At the r2SCAN+rVV10 level, lanthanum oxyfluoride (101)/monolayer molybdenum ditelluride (remark: an idealized interface; this method failed its lab check) shows an inverse interfacial capacitance density in the optical limit of 7.7 m²/F and an additional equivalent oxide thickness (EOT) with clamped ions of 2.6 Å.

At the r2SCAN+rVV10 level, I4/mcm CoSn2(110) on Fm-3m Pt(100) shows a work of separation W_sep of 3.62 J/m^2, a minimum distance across the interface d_min of 2.63 Å and a work function of the film minus that of the substrate of -1.22 eV.

At the DFT (r2SCAN) level, Sr2AgGe2Si (space group Fmmm) (remark: metallic, and in good metals electrons carry most of the heat) shows a bulk modulus divided by modulus of rigidity of 1.36, a longitudinal sound velocity of 4.70 km/s, a speed of sound (transverse waves) of 2.87 km/s, a mean sound velocity vm of 3.17 km/s, a characteristic Debye temperature Θ of 323 K and a κph,min of 0.68 W/(m·K).

According to DFT (r2SCAN), FeNi14Sb (space group P4/mmm) has a local magnetic moment on Fe of 3.22 Bohr magnetons.

At the r2SCAN with HSE06 band edges level, the Ga2AsSb(001)/zirconium disilicide interface (remark: this method failed a lab check: a barrier's change between two contacts on one III–V crystal; this method failed a lab check: a barrier's change between two nitrides or other such compounds on Si or Ge) shows an n-type Schottky barrier height of 0.293 eV and a p-type Schottky barrier height of 0.118 eV.

At the DFT (r2SCAN) level, Ba2IrCu (space group R3m) shows a mean atomic volume of 35.4 Å³ per atom.

At the DFT (r2SCAN) level, Hf2Ti4Al3C3 (space group C2/c) shows a stiffness coefficient c46 of 0.5 GPa.

At the DFT (r2SCAN) level, Zr2Ru (space group Cmcm) shows a density of states at the Fermi energy of 0.68 per eV per atom.

At the DFT (r2SCAN) level, Y2HfPt2 (space group P4/mbm) shows a CIE L* of 79, a CIELAB a* of -2, a color parameter b* of 5 and a chroma C* of 6.

According to r2SCAN+rVV10, TaNi2(110)/silver(111) has a work of separation W_sep of 2.89 J/m^2, a minimum distance across the interface d_min of 2.58 Å and a work function of the film minus that of the substrate of 0.40 eV.

According to DFT (PBEsol), Nb2Os (space group P-3m1) (using the V2Os cell parameters) has a calculated electronic band gap of 0.00 eV.

At the DFT (r2SCAN) level, Sr3Ga2GeSi (space group Imm2) shows a shear modulus μ of 35.4 GPa, a Young modulus of 84.7 GPa, a Poisson's coefficient ν of 0.20, a crystallographic density Dx of 4.39 g/cm3, a B of 46.1 GPa and an elastic anisotropy index Aᵁ of 0.15.

According to r2SCAN+rVV10, CaYBiSe4 (space group P2/m) has an electron effective mass along the b axis of 0.30 m_0, a [101]-direction electron mass of 0.34 m_0 and a [10−1]-direction electron mass of 12 m_0.

According to r2SCAN+D3(BJ), Cs2LiAuF6 (space group I4/mmm) (remark: without LO-TO splitting) has a top zone-centre optical mode of 589 cm⁻¹.

According to DFT (r2SCAN), neutral V_O in BiNbO4 (space group Pnna) (8e (0.08, 0.1, 0.91), O-rich environment) has an energy of formation with atoms fixed at their unrelaxed positions of 4.91 eV and a change in total magnetization of 0.0 Bohr magnetons.

At the r2SCAN+rVV10 shifted to the HSE06 gap level, C18H14BrN3O2S (space group P-1) shows a long-wavelength refractive index of 1.90, a high-frequency dielectric constant of 3.60, a refractive index n (λ = 589 nm) of 2.02, a birefringence Δn at long wavelengths of 0.669, a 589 nm birefringence of 0.886 and a direct absorption onset at α = 1 μm⁻¹ of 3.16 eV.

At the DFT (PBEsol) level, VTaGe4 (space group C2/m) (at a pressure of 10 GPa) (remark: without LO-TO splitting) shows a top zone-centre optical mode of 281 cm⁻¹.

According to r2SCAN+rVV10, Cs2MgSnS4 (space group I-4) has a mean Bader effective charge QB of Cs of 0.81 e, a mean Bader effective charge QB of Mg of 1.67 e, a mean Bader effective charge QB of Sn of 1.59 e and a mean Bader effective charge QB of S of -1.22 e.

According to Boltzmann equation in r2SCAN, BiCd2O2(AsO4) (space group Cmc21) has a mean fractional phonon linewidth at T = 300 K from r²SCAN Boltzmann transport calculations of 12.92 %.

At the DFT (r2SCAN) level, MnCoB2 (space group Pmn21) shows a free-carrier plasma frequency of 1.70 eV, a √⟨v_F²⟩ of 1.90 ×10⁵ m/s, a product of resistivity and mean free path of 34.5 ×10⁻¹⁶ Ω m², a minimum plasma energy ħω_p of 1.04 eV, a maximum plasma frequency of 2.21 eV and a ρ0λ along the best axis of 22.0 ×10⁻¹⁶ Ω m².

At the hybrid DFT (HSE06) level, RbPa(BO3)2 (space group C2/c) shows a calculated electronic band gap of 5.16 eV.

According to DFT (r2SCAN), Ba5Si2Te (space group I4/mcm) has a mean atomic volume of 38.8 Å³ per atom.

At the DFT (r2SCAN) level, Ba7Ga10 (space group R-3m) shows a magnetic moment of 0.04 Bohr magnetons per atom.

According to DFT (PBEsol), Zr4PdLi (space group P4/mmm) has an average DOS within approximately ±0.2 eV of the Fermi level of 0.579 states/eV per atom, an isotropic shear modulus μ (Hill approximation) of 38.87 GPa, a Hill-averaged Young's modulus of 99.08 GPa, an elastic stiffness c11 of 150.9 GPa, an elastic stiffness c12 of 48.45 GPa and an elastic stiffness c13 of 59.98 GPa.